When Mn2IrPt (space group Cmmm, orthorhombic) is calculated with r²SCAN, the mass that the first step takes up as F2 is 6.6 %.